Computed values

r2SCAN gives Sc3GaO (Cmcm) a C_v(50 K) of 18.0 J/(mol K), a C_v(100 K) of 57.5 J/(mol K), a C_v(200 K) of 98.0 J/(mol K), a C_v(298 K) of 111.0 J/(mol K), a C_v(600 K) of 121.0 J/(mol K) and a C_v(1000 K) of 123.5 J/(mol K).
PBEsol+DMFT predicts that Hf3TiC2Ge2 (P3m1) (remark: doubtful: differences from other cells or methods may come from unequal k-meshes, smearings or other settings) has a linear specific heat coefficient γ of 8.384 mJ/(mol K²).
r2SCAN gives ordered La3In0.5Al0.5 (P4/mmm) a hull distance of 23 meV/atom, a cohesive energy E_c of 4.00 eV/atom, a D(E_F) of 1.34 per eV per atom, a Sommerfeld constant without mass enhancement of 12.64 mJ/(mol K²) and a mass density of 6.35 g/cm^3.
r2SCAN gives ordered W0.75Mo0.25 (Fm-3m) a C_v(50 K) of 5.3 J/(mol K), a C_v(100 K) of 15.2 J/(mol K), a C_v(200 K) of 21.8 J/(mol K), a C_v(298 K) of 23.4 J/(mol K), a C_v(600 K) of 24.6 J/(mol K) and a C_v(1000 K) of 24.8 J/(mol K).
PBEsol+DMFT predicts that Sc6ZrTi (Pmm2) has a linear specific heat coefficient γ of 44.528 mJ/(mol K²).
r2SCAN gives Mg2Cu3Ge (P63/mmc) a hull distance of 0.0 meV/atom, a cohesive energy E_c of 3.38 eV/atom, a D(E_F) of 0.21 per eV per atom, a Sommerfeld constant without mass enhancement of 2.88 mJ/(mol K²) and a mass density of 5.96 g/cm^3.
r2SCAN predicts that Zr4FeAg (P4/mcc) has a hull distance of 94 meV/atom, a cohesive energy E_c of 5.05 eV/atom, a D(E_F) of 0.77 per eV per atom, a Sommerfeld constant without mass enhancement of 10.86 mJ/(mol K²) and a mass density of 7.24 g/cm^3.
r2SCAN predicts that Ca2Tl8Pb (P4/mmm) has a hull distance of 61 meV/atom, a cohesive energy E_c of 2.31 eV/atom, a D(E_F) of 0.53 per eV per atom, a Sommerfeld constant without mass enhancement of 13.9 mJ/(mol K²), a mass density of 9.70 g/cm^3 and a DFT+SOC formation energy of -0.195 eV/atom.
r2SCAN gives Ca3AuAl3Ge2 (P-62m) a hull distance of 0.0 meV/atom, a cohesive energy E_c of 3.82 eV/atom, a D(E_F) of 0.13 per eV per atom, a Sommerfeld constant without mass enhancement of 2.70 mJ/(mol K²), a mass density of 4.86 g/cm^3 and a DFT+SOC formation energy of -0.696 eV/atom.
r2SCAN predicts that Os (P63/mmc) has a superconducting gap parameter Δ of 0.11 meV, a London penetration depth λ_L of 27 nm, a superconducting coherence length of 1100 nm, an electronic heat capacity coefficient renormalised by electron-phonon coupling of 1.9 mJ/(K² mol of formula units), a N(E_F) for both spins of 0.57 per eV per atom and a plasma frequency ω_p of 8.6 eV. In experiments on it, the Sommerfeld coefficient is 2.35 mJ/(mol K²) (hcp).
r2SCAN predicts that BaAg4Ge (Cmcm) has a hull distance of 116 meV/atom, a cohesive energy E_c of 3.05 eV/atom, a D(E_F) of 0.28 per eV per atom, a Sommerfeld constant without mass enhancement of 3.90 mJ/(mol K²) and a mass density of 7.44 g/cm^3.
r2SCAN predicts that LaSc2Si4 (Immm) has a hull distance of 35 meV/atom, a cohesive energy E_c of 5.14 eV/atom, a D(E_F) of 0.41 per eV per atom, a Sommerfeld constant without mass enhancement of 6.72 mJ/(mol K²) and a mass density of 4.12 g/cm^3.
r2SCAN+rVV10 gives C3H9AlCl3P (P21/m) a vib. entropy (50 K) of 42 J/(mol K), a vib. entropy (100 K) of 105 J/(mol K), a vib. entropy (200 K) of 207 J/(mol K), a vib. entropy (298 K) of 282 J/(mol K), a vib. entropy (600 K) of 454 J/(mol K) and a vib. entropy (1000 K) of 612 J/(mol K).
r2SCAN gives ScTaNb4 (P-1) a hull distance of 102 meV/atom, a cohesive energy E_c of 6.19 eV/atom, a D(E_F) of 1.19 per eV per atom, a Sommerfeld constant without mass enhancement of 16.80 mJ/(mol K²), a mass density of 8.79 g/cm^3 and a DFT+SOC formation energy of 0.098 eV/atom.
r2SCAN gives CaAg4Al6 (P-6m2) a hull distance of 38 meV/atom, a cohesive energy E_c of 3.34 eV/atom, a D(E_F) of 0.32 per eV per atom, a Sommerfeld constant without mass enhancement of 8.4 mJ/(mol K²) and a mass density of 5.22 g/cm^3.
r2SCAN, harmonic, at constant volume predicts that ZnZr6N4 (Cmcm) has a molar heat capacity at constant volume at 298 K (harmonic, r²SCAN) of 230 J/(mol K).
r2SCAN predicts that Sr2Cu2Ga (Immm) has a hull distance of 45 meV/atom, a cohesive energy E_c of 3.04 eV/atom, a D(E_F) of 0.59 per eV per atom, a Sommerfeld constant without mass enhancement of 6.90 mJ/(mol K²) and a mass density of 5.11 g/cm^3.
r2SCAN gives Y4RhIn (C2/c) a hull distance of 78 meV/atom, a cohesive energy E_c of 4.58 eV/atom, a D(E_F) of 0.77 per eV per atom, a Sommerfeld constant without mass enhancement of 10.92 mJ/(mol K²) and a mass density of 5.70 g/cm^3.
r2SCAN predicts that Sr2Pd6Ge (C2/m) has a hull distance of 24 meV/atom, a cohesive energy E_c of 4.17 eV/atom, a D(E_F) of 0.25 per eV per atom, a Sommerfeld constant without mass enhancement of 5.31 mJ/(mol K²) and a mass density of 8.57 g/cm^3.
r2SCAN+rVV10 gives GaSnSe2 (I4/mcm) a hull distance of 91 meV/atom, a cohesive energy E_c of 3.46 eV/atom, a D(E_F) of 0.30 per eV per atom, a Sommerfeld constant without mass enhancement of 2.80 mJ/(mol K²), a mass density of 5.51 g/cm^3 and a DFT+SOC formation energy of -0.483 eV/atom.
r2SCAN gives V2Pd5Pt5 (C2/m) a hull distance of 1 meV/atom, a cohesive energy E_c of 5.19 eV/atom, a D(E_F) of 1.00 per eV per atom, a Sommerfeld constant without mass enhancement of 28.2 mJ/(mol K²), a mass density of 15.11 g/cm^3 and a DFT+SOC formation energy of -0.331 eV/atom.
r2SCAN predicts that Ca2PtAu2 (C2/m) has a hull distance of 68 meV/atom, a cohesive energy E_c of 4.15 eV/atom, a D(E_F) of 0.28 per eV per atom, a Sommerfeld constant without mass enhancement of 3.30 mJ/(mol K²), a mass density of 9.69 g/cm^3 and a DFT+SOC formation energy of -0.797 eV/atom.
r2SCAN gives GdNiCuSi2 (I-4m2) a hull distance of 6 meV/atom, a cohesive energy E_c of 5.10 eV/atom, a D(E_F) of 0.34 per eV per atom, a Sommerfeld constant without mass enhancement of 4.00 mJ/(mol K²) and a mass density of 7.26 g/cm^3.
r2SCAN gives Y6Co2Ag (Immm) a hull distance of 23 meV/atom, a cohesive energy E_c of 4.22 eV/atom, a D(E_F) of 1.00 per eV per atom, a Sommerfeld constant without mass enhancement of 21.15 mJ/(mol K²) and a mass density of 5.60 g/cm^3.
r2SCAN predicts that Pt3Al with 7/24 substitution of Pt atoms by Co and 4/8 substitution of Al atoms by Bi (remark: it fails the test of stability) has a volume change vs. the unreacted elements of -9.80 %, an energy of formation ΔE_f of -0.2861 eV/atom and a signed distance to the convex hull of competing phases (negative if stable) of 0.1713 eV/atom.
r2SCAN predicts that Ca4MgIn3 (R-3m) has a hull distance of 3 meV/atom, a cohesive energy E_c of 2.63 eV/atom, a D(E_F) of 0.44 per eV per atom, a Sommerfeld constant without mass enhancement of 8.24 mJ/(mol K²) and a mass density of 3.83 g/cm^3.
PBEsol+DMFT predicts that ScNiBi2 (P4/nmm) has a linear specific heat coefficient γ of 5.348 mJ/(mol K²).
r2SCAN predicts that Y2Pd3AgSi4 (P-4m2) has a hull distance of 66 meV/atom, a cohesive energy E_c of 4.99 eV/atom, a D(E_F) of 0.33 per eV per atom, a Sommerfeld constant without mass enhancement of 7.9 mJ/(mol K²) and a mass density of 6.84 g/cm^3.
r2SCAN predicts that ZrTiAuIn (P4mm) has a hull distance of 99 meV/atom, a cohesive energy E_c of 4.46 eV/atom, a D(E_F) of 0.75 per eV per atom, a Sommerfeld constant without mass enhancement of 7.08 mJ/(mol K²), a mass density of 9.66 g/cm^3 and a DFT+SOC formation energy of -0.433 eV/atom.
r2SCAN predicts that CaBi2O6 (P-31m) has a C_v(50 K) of 33.3 J/(mol K), a C_v(100 K) of 78.3 J/(mol K), a C_v(200 K) of 144.0 J/(mol K), a C_v(298 K) of 178.2 J/(mol K), a C_v(600 K) of 210.6 J/(mol K) and a C_v(1000 K) of 219.6 J/(mol K).
a learned potential, harmonic, at constant volume, without any electrons' part, on a structure that the potential relaxed and DFT didn't predicts that CaAg4MgO4 (C2221) has a constant-volume heat capacity C_V at 298 K (MLIP, harmonic approximation) of 209 J/(mol K).
PBEsol+DMFT predicts that Ti4InN2S (P-6m2) (-1.2% biaxial strain in the (11-20) plane) has a linear specific heat coefficient γ of 11.696 mJ/(mol K²).